## Li3PaU2S6 (C2/m)
r2SCAN results
heat of formation: -1.7 eV atom⁻¹

## CaFeCoGe2 (I-4m2)
r2SCAN + SOC results
m_orb(Co) for M ∥ c: 0.071 μ_B
μ_orb of Co (spins ∥ a): 0.062 μ_B

## Ba2Cu2SbO6 (C2/m)
r2SCAN results
Cu atomic magnetic moment μ(Cu): 0.33 μ_B

## Suzuki phase Na6CdCl8, Li on the Cd site (Li_{Cd})
r2SCAN with HSE06 band edges results
transition level ε(+/0) measured from the VBM: 0.24 eV
transition level ε(+/0) measured down from the CBM: 5.35 eV
transition level ε(0/−) measured from the VBM: 0.90 eV
transition level ε(0/−) measured down from the CBM: 4.70 eV

## CaMgAu (Pnma)
r2SCAN results
C44: 31.8 GPa
C55: 20.6 GPa
C66: 29.4 GPa

## PdPt3Cu6 (P2_1/m)
r2SCAN results
average atomic basin volume of palladium from Bader analysis: 15.7 Å^3
average atomic basin volume of platinum from Bader analysis: 17.0 Å^3
average atomic basin volume of copper from Bader analysis: 10.7 Å^3

## Zr3NiPd3As4 (Pm)
r2SCAN results
main component Vzz of the EFG tensor at Ni: 1.21 ×10²¹ V/m²
Ni quadrupolar asymmetry parameter ηQ: 0.01
Ni quadrupolar coupling constant CQ (absolute value): 4.75 MHz
highest NQR transition frequency for Ni: 2.37 MHz

## ordered Os4Al0.5Ga0.5 (P4/n), 2 + 2 superlattice
PET-MAD-S 1.6 (machine-learned potential) results
VRH shear modulus G: 159.3 GPa
E_VRH: 410.1 GPa
ν_VRH: 0.287
speed of sound (longitudinal, polycrystalline): 5.275 km/s
transverse sound velocity vt of the polycrystalline aggregate: 2.884 km/s
Debye temperature (elastic): 397.0 K

## cubic Laves phase TaBe2
r2SCAN results
imaginary dielectric function ε2 (interband only) at 3 eV: 16
imaginary dielectric function ε2 (interband only) at 5 eV: 7.5

## NaAg2ScBr6 (R3)
r2SCAN + SOC results
VB spin splitting: 15 meV
conduction-electron spin splitting: 0.00 meV

## C26H28Cl2CuN4Se4 (P-1)
r2SCAN+rVV10 results
2p-projected electron count per C site in the occupied bands: 2.9
band center ε_2p − E_VBM of occupied C states: -5.42 eV
4p-projected electron count per Se site in the occupied bands: 4.0
band center ε_4p − E_VBM of occupied Se states: -2.37 eV
3p-projected electron count per Cl site in the occupied bands: 5.6
band center ε_3p − E_VBM of occupied Cl states: -1.73 eV

## Zr3FeN (110) surface (Cmcm), 9.3 Å film
r2SCAN+rVV10 results
N(E) within ~0.2 eV of EF: 0.791 states/eV per atom

## InAl2P2Sb (P3m1)
PBEsol results
remark: without LO-TO splitting
highest Γ-point phonon frequency: 403 cm^-1

## SrMg3Ag (P21/m)
r2SCAN results
imaginary dielectric function ε2 (interband only) at 0.5 eV: 104
imaginary dielectric function ε2 (interband only) at 0.75 eV: 57
imaginary dielectric function ε2 (interband only) at 1 eV: 35
imaginary dielectric function ε2 (interband only) at 1.25 eV: 26
imaginary dielectric function ε2 (interband only) at 1.5 eV: 18
imaginary dielectric function ε2 (interband only) at 2 eV: 12

## Li8Mn2Pa2O11 (P1)
r2SCAN+U results
VB effective density of states at 300 K: 2.4e+20 cm⁻³
separation of the two highest valence bands in the VBM spin channel: 0.11 eV
absolute VBM↑–VBM↓ separation: 0.23 eV

## KCuTeBr6 (C2)
r2SCAN+rVV10 shifted to the HSE06 gap results
calculated absorption threshold measured from the band-gap energy: 0.03 eV
lowest photon energy with direct absorption coefficient α_dir ≥ 10 μm⁻¹: 2.39 eV
absorption coefficient at 589 nm from direct transitions: 0.00 per μm
maximum theoretical PV efficiency for a 0.5-micrometer-thick absorber (direct absorption only): 16.7 %

## Cs2PrBiS4 (P2/m)
r2SCAN+rVV10 results
dNN(Bi–S): 2.86 angstrom
dNN(Pr–S): 2.88 angstrom
dNN(Cs–S): 3.46 angstrom

## Bi4SnTe7 (P-3m1)
HSE06 + SOC results
undoped Seebeck coefficient α at 300 K (scattering rate ∝ DOS): -107 μV K⁻¹
undoped Seebeck coefficient α at 600 K (scattering rate ∝ DOS): -84 μV K⁻¹
undoped Seebeck coefficient α at 900 K (scattering rate ∝ DOS): -86 μV K⁻¹

## CuHfP2 (P4/nmm), Ag on the Cu site (Ag_{Cu}), 1 in 8
r2SCAN results
cell length a: 3.593 angstrom
cell parameter along the c axis: 9.327 angstrom
average distance from the dopant site to its 8 nearest neighbors: 2.569 angstrom
change in average atomic volume: 1.673 %

## Au7CuAl2 (I4/mmm), (100) surface, 8.3 Å film
HSE06 results
remark: doubtful: it includes the strain energy of another functional's geometry
specific surface energy: 0.9 J/m²

## Sc4RhCo2Hg (R-3m), +1.2% biaxial strain in the (0001) plane
PBEsol results
ε⊥ (normal to the (0001) plane): -1.187 %

## InAl2Sb3 (Amm2)
HSE06 results
calculated VBM–CBM gap: 1.4 eV

## Cu3(SeO3)2Br2 (C2/m)
r2SCAN+rVV10 results
vibrational free energy at 50 K: 56 meV per atom
vibrational free energy at 100 K: 53 meV per atom
vibrational free energy at 200 K: 37 meV per atom
vibrational free energy at 298 K: 13 meV per atom
vibrational free energy at 600 K: -97 meV per atom
vibrational free energy at 1000 K: -299 meV per atom

## Pb(001) on In2O3(110) (bixbyite structure)
r2SCAN+rVV10 with HSE06 band edges results
n-type SBH: -0.209 eV

## amorphous Al84La8Si8 oxide
r2SCAN+rVV10 results
remark: a learned potential made the glass
material density: 3.47 g/cm3

## Nd6Cu16Al7 (Fm-3m)
r2SCAN results
remark: 4f moments left out; the magnetic order is undecided
net magnetic moment μ: 0.0 μB/atom

## Sr2MgAg3Bi4 (P-4m2)
r2SCAN+rVV10 results
4d-projected electron count per Ag site in the occupied bands: 9.9
band center ε_4d − EF of occupied Ag states: -5.35 eV
6s-projected electron count per Bi site in the occupied bands: 1.9
band center ε_6s − EF of occupied Bi states: -11.40 eV
6p-projected electron count per Bi site in the occupied bands: 4.2
band center ε_6p − EF of occupied Bi states: -2.99 eV

## Ca3Ag2Al9 (Immm)
r2SCAN results
3d-projected local density of states at the Fermi level per eV per calcium atom: 0.23
4d-projected local density of states at the Fermi level per eV per silver atom: 0.036
3p-projected local density of states at the Fermi level per eV per aluminum atom: 0.17

## KCu(CO3)F (Pmc2_1)
r2SCAN shifted to the HSE06 gap results
na(589 nm): 1.72
refractive index at 589 nm for light polarized along b: 1.66
index of refraction along c at a wavelength of 589 nm: 1.79

## Zr2TaC3 (I4/mmm), (110) surface
r2SCAN results
electron work function: 3.5 eV

## AcNpO4 (C2/c)
r2SCAN results
magnitude of ms(Np) with SOC: 1.64 μ_B
net spin moment μS from a spin-orbit calculation: 1.87 μB per formula unit

## C4H5NO4S (P-1)
rVV10 results
calculated VBM–CBM gap: 3.5 eV